DFT results

Task: estimate the HSE06 result for hexagonal Ti$_2$Nb$_3$N$_5$ (P-6m2).
Answer: magnetic moment 0.20 μB per atom

Q: What does r2SCAN+rVV10 give for monoclinic CsK$_2$InCl$_4$ (P2/m)?
A: The nearest neighbours (K–Cl) is 3.08 Å, the nearest neighbours (In–Cl) is 3.25 Å and the nearest neighbours (Cs–Cl) is 3.35 Å.

Q: What does PBEsol give for orthorhombic magnesium niobate (Amm2)?
A: The lowest optical phonon at the zone centre (negative if imaginary) is 64.34 cm⁻¹, the mean electronic relative permittivity is 3.072 and the long-wavelength refractive index (mean over directions) is 1.753.

Q: What does isotropic Eliashberg theory in r2SCAN give for rhombohedral Ba$_4$O$_3$ (R-3m)?
A: The superconducting temperature by isotropic Eliashberg theory in r2SCAN, with any correction for spin-orbit coupling is 0.1 K.

Task: estimate the PET-OMat-S+D3(BJ) (machine-learned potential) result for Mg2Hg2SSe3 (P3m1).
Answer: volume 26.8 Å³ per atom

Task: estimate the r2SCAN result for rhombohedral Ca$_2$Au$_5$Zn$_{12}$ (R-3m).
Answer: volume 17.1 Å³ per atom

Task: estimate the r2SCAN result for orthorhombic HfZrV$_6$Ge$_4$ (Amm2) (biaxially strained by +2.4% in the (001) plane, cell otherwise fixed).
Answer: calculated band gap 0.00 eV

Q: What does r2SCAN with HSE06 band edges give for Mg substituting for Er (Mg$_{Er}$) in xenotime erbium phosphate (remark: further charges may be stable; 4f levels left out)?
A: The transition level above valence band (0/-1) is 1.32 eV and the transition level below conduction band (0/-1) is 6.77 eV.

Q: What does r2SCAN+U give for cubic NbV$_2$O$_7$ (Pa-3)?
A: The field gradient Vzz (Nb) is 0.71 ×10²¹ V/m², the field gradient's asymmetry (Nb) is 0.00, the quadrupole coupling size (Nb) is 5.48 MHz, the highest NQR line (Nb) is 0.914 MHz, the field gradient Vzz (V) is 1.49 ×10²¹ V/m² and the field gradient's asymmetry (V) is 0.00.

Task: estimate the vdW-DF2 result for monoclinic CuNb$_3$O$_8$ (P2$_1$/c).
Answer: formation energy -2.70 eV per atom

Task: estimate the r2SCAN result for monoclinic yttrium pyrogermanate (C2/m).
Answer: bulk modulus 132 GPa

Task: estimate the r2SCAN result for monoclinic RbPbTaO$_4$ (P2$_1$/m).
Answer: hole mass (at 5° from a) 1.8 m_e, hole mass (at 5° from the normal to the ab plane) 10 m_e and hole mass (along b) 12 m_e

Q: What does r2SCAN give for RbOCN (Ima2)?
A: The formation energy is -1.08 eV per atom.

Q: What does r2SCAN give for a neutral Al-site vacancy (V$_{Al}$) in monoclinic AlRuO$_4$ (P2$_1$/c) (Al-rich conditions)?
A: The unrelaxed formation energy is 12.28 eV.

Q: What does HSE06 give for monoclinic ZnScMo$_3$O$_8$ (Cc)?
A: The sizes of the largest moments within atomic spheres (Mo) is 1.56 μB.

Q: What does r2SCAN give for the (001) monoclinic Fe$_5$CoAl$_6$ surface (P2/m) (outermost layer FeCoAl$_2$, subsurface 2 Al and, on the other side, outermost layer 2 Al, subsurface 2 Fe)?
A: The mean surface energy is 1.88 J/m² and the mean tensile surface stress averaged over directions is 1.5 N/m.

Task: estimate the r2SCAN result for cubic PtAg$_3$ (Pm-3m).
Answer: wavelength (dip in reflectance) 450 nm and reflectance (dip in reflectance) 45 %

Task: estimate the r2SCAN result for skutterudite nickel triphosphide (remark: metallic, and in good metals electrons carry most of the heat).
Answer: electronic thermal conductivity by Wiedemann Franz at 300 K 11 W/(m K), bulk over shear modulus 1.52, longitudinal sound speed 7.50 km/s, transverse sound speed 4.44 km/s, mean sound speed 4.92 km/s, Debye temperature 596 K and minimum lattice thermal conductivity 1.5 W/(m K)

Q: What does r2SCAN+U give for triclinic Mg$_3$FeCr$_8$O$_{16}$ (P1)?
A: The elastic constant (C24) is -15.7 GPa, the elastic constant (C25) is -0.3 GPa, the elastic constant (C26) is 0.3 GPa, the elastic constant (C34) is 4.5 GPa, the elastic constant (C35) is -2.8 GPa and the elastic constant (C36) is -0.5 GPa.

Task: estimate the r2SCAN result for rhombohedral Y$_2$Ni$_2$Ir$_5$ (R-3m).
Answer: mean Bader basin volume (Y) 14.1 Å³, mean Bader basin volume (Ni) 11.6 Å³ and mean Bader basin volume (Ir) 19.2 Å³

Q: What does r2SCAN give for Sc3Pd4Cu (R-3m)?
A: The states at the Fermi level is 0.61 per eV per atom.

Task: estimate the r2SCAN+rVV10 result for SiTe2 (I-42d) (at 300 K).
Answer: lattice thermal conductivity 3.2 W/(m K), isotopically pure lattice thermal conductivity 3.3 W/(m K), lattice thermal conductivity in 100 nm grains 2.3 W/(m K), lattice thermal diffusivity 2.8 mm²/s, isochoric heat capacity 1.15 MJ/(m³ K) and heat capacity weighted anharmonic linewidth percent of frequency 0.74

Q: What does HSE06 give for tetragonal KSrCu$_2$F$_8$ (I-4)?
A: The calculated least direct gap is 1.86 eV.

Q: What does r2SCAN give for PaPdGeH (P3m1)?
A: The distance to the next valence band is 0.72 eV.

Task: estimate the RPA, on RPBE's structures result for the (010) orthorhombic Cu$_2$GeTe$_2$Se surface (Imm2) (sites: 1) (remark: relaxed again to a volume 9% larger than its try's).
Answer: adsorption energy of O in the RPA 1.59 eV

Task: estimate the PET-OMAD-S+D3(BJ) (machine-learned potential) result for triclinic Cs$_2$NaLi$_2$Br$_5$ (P1) (+3% uniaxial strain parallel to [100]) (remark: doubtful).
Answer: volume 29.9 Å³ per atom

Task: estimate the LDA result for CaPb2S3 (P-3m1).
Answer: lowest optical phonon at the zone centre (negative if imaginary) 48.99 cm⁻¹

Q: What does r2SCAN+rVV10 give for orthorhombic CsLaCdTe$_3$ (Cmcm) (T = 300 K)?
A: The median speed (heat carriers along the best direction) is 1.1 km/s and the median lifetime (heat carriers along the best direction) is 12 ps.

Q: What does r2SCAN+rVV10 give for Bi substituting for Pb (Bi$_{Pb}$) in hexagonal PbZnSe$_2$ (P6$_3$mc) (sublattice concentration 1/8)?
A: The calculated widest gap near the Fermi level is 0.724 eV and the calculated gap between filled and empty levels is 0.000 eV.

Task: estimate the r2SCAN+rVV10 result for monoclinic Na$_2$CeAcSe$_4$ (P2/m).
Answer: energy above hull 6 meV/atom, cohesive energy 4.63 eV/atom, density 5.27 g/cm³ and formation energy with spin-orbit coupling -1.966 eV/atom

Task: estimate the r2SCAN+rVV10 result for monoclinic Sn$_5$O$_6$ (P2$_1$/c) (T = 600 K).
Answer: lattice thermal conductivity (c) 3.1 W/(m K)

Q: What does r2SCAN give for tetragonal Sc$_2$RhAl (P4/mmm)?
A: The field gradient Vzz (Al) is -0.07 ×10²¹ V/m², the field gradient's asymmetry (Al) is 0.00, the quadrupole coupling size (Al) is 0.252 MHz and the highest NQR line (Al) is 0.076 MHz.